Ca5Zn4Ge (P4/mmm) by DFT (r2SCAN) → 3d-projected electron count per Zn site in the occupied bands 10, E_F-referenced center of mass of the occupied Zn 3d partial DOS -7.18 eV, 4s-projected electron count per Ge site in the occupied bands 1.8, E_F-referenced center of mass of the occupied Ge 4s partial DOS -8.10 eV, 4p-projected electron count per Ge site in the occupied bands 3.7, E_F-referenced center of mass of the occupied Ge 4p partial DOS -1.86 eV
NiO₄TiZn (Imma) by r2SCAN+U → 2p-projected electron count per O site in the occupied bands 5.1, DOS-weighted average of E − E_VBM over occupied O 2p states -3.44 eV
HfTi4Bi4 (I4/m) by DFT (r2SCAN) → 6p-projected electron count per Bi site in the occupied bands 3.6, E_F-referenced center of mass of the occupied Bi 6p partial DOS -2.66 eV
MgIn3Ga (P-1) by DFT (r2SCAN) → 5s-projected electron count per In site in the occupied bands 1.3, E_F-referenced center of mass of the occupied In 5s partial DOS -4.90 eV, 5p-projected electron count per In site in the occupied bands 2.0, E_F-referenced center of mass of the occupied In 5p partial DOS -3.46 eV, 4s-projected electron count per Ga site in the occupied bands 1.3, E_F-referenced center of mass of the occupied Ga 4s partial DOS -5.91 eV
AlB₅Ni₁₂ (Immm) by DFT (r2SCAN) → 3d-projected electron count per Ni site in the occupied bands 8.8, E_F-referenced center of mass of the occupied Ni 3d partial DOS -2.37 eV, 3p-projected electron count per Al site in the occupied bands 2.5, E_F-referenced center of mass of the occupied Al 3p partial DOS -4.42 eV, 2p-projected electron count per B site in the occupied bands 2.7, E_F-referenced center of mass of the occupied B 2p partial DOS -5.46 eV
F₁₂Fr₂Ga₃K (R3̄m) by DFT (r2SCAN) → 3p-projected electron count per K site in the occupied bands 6.0, DOS-weighted average of E − E_VBM over occupied K 3p states -8.83 eV, 4s-projected electron count per Ga site in the occupied bands 0.4, DOS-weighted average of E − E_VBM over occupied Ga 4s states -5.01 eV, 4p-projected electron count per Ga site in the occupied bands 0.6, DOS-weighted average of E − E_VBM over occupied Ga 4p states -3.00 eV
C₂₈H₂₆N₄O₆ (P1̄) by r2SCAN+rVV10 → 2p-projected electron count per N site in the occupied bands 3.7, DOS-weighted average of E − E_VBM over occupied N 2p states -6.94 eV
Ba₂O₆PbTe (C2/m) by DFT (r2SCAN) → 5p-projected electron count per Ba site in the occupied bands 5.9, DOS-weighted average of E − E_VBM over occupied Ba 5p states -11.66 eV, 6s-projected electron count per Pb site in the occupied bands 1.8, DOS-weighted average of E − E_VBM over occupied Pb 6s states -5.54 eV, 6p-projected electron count per Pb site in the occupied bands 1.0, DOS-weighted average of E − E_VBM over occupied Pb 6p states -4.23 eV
Gd₂InO₇Sb (Imma) by DFT (r2SCAN) → 5p-projected electron count per In site in the occupied bands 0.7, DOS-weighted average of E − E_VBM over occupied In 5p states -3.23 eV, 5s-projected electron count per Sb site in the occupied bands 0.7, DOS-weighted average of E − E_VBM over occupied Sb 5s states -8.12 eV, 5p-projected electron count per Sb site in the occupied bands 1.1, DOS-weighted average of E − E_VBM over occupied Sb 5p states -4.85 eV
BaLaZn₂ (P4/mmm) by DFT (r2SCAN) → 5p-projected electron count per Ba site in the occupied bands 6.0, E_F-referenced center of mass of the occupied Ba 5p partial DOS -14.18 eV, 5d-projected electron count per La site in the occupied bands 2.9, E_F-referenced center of mass of the occupied La 5d partial DOS -1.54 eV, 4f-projected electron count per La site in the occupied bands 0.2, E_F-referenced center of mass of the occupied La 4f partial DOS -0.84 eV
Al₈La₃Pd₃ (Immm) by DFT (r2SCAN) → 5d-projected electron count per La site in the occupied bands 2.2, E_F-referenced center of mass of the occupied La 5d partial DOS -2.33 eV, 4f-projected electron count per La site in the occupied bands 0.2, E_F-referenced center of mass of the occupied La 4f partial DOS -1.78 eV, 4d-projected electron count per Pd site in the occupied bands 9.3, E_F-referenced center of mass of the occupied Pd 4d partial DOS -3.65 eV
AuCOCl (Cmcm) by r2SCAN+rVV10 → 3p-projected electron count per Cl site in the occupied bands 5.5, DOS-weighted average of E − E_VBM over occupied Cl 3p states -2.07 eV
Mg4In2Bi (Cmcm) by DFT (r2SCAN) → 6p-projected electron count per Bi site in the occupied bands 4.2, E_F-referenced center of mass of the occupied Bi 6p partial DOS -2.70 eV
O₆PuSr₂V (P2₁/c) by r2SCAN+U → 6d-projected electron count per Pu site in the occupied bands 1.5, DOS-weighted average of E − E_VBM over occupied Pu 6d states -4.04 eV, 5f-projected electron count per Pu site in the occupied bands 4.9, DOS-weighted average of E − E_VBM over occupied Pu 5f states -1.56 eV, 3d-projected electron count per V site in the occupied bands 2.9, DOS-weighted average of E − E_VBM over occupied V 3d states -3.46 eV
BaRhIn4 (Pmma) by DFT (r2SCAN) → 5p-projected electron count per In site in the occupied bands 2.1, E_F-referenced center of mass of the occupied In 5p partial DOS -2.78 eV
palladium pyrophosphate (C2/c) by DFT (r2SCAN) → 4d-projected electron count per Pd site in the occupied bands 8.5, DOS-weighted average of E − E_VBM over occupied Pd 4d states -1.55 eV, 3p-projected electron count per P site in the occupied bands 1.1, DOS-weighted average of E − E_VBM over occupied P 3p states -6.93 eV, 2p-projected electron count per O site in the occupied bands 5.0, DOS-weighted average of E − E_VBM over occupied O 2p states -4.77 eV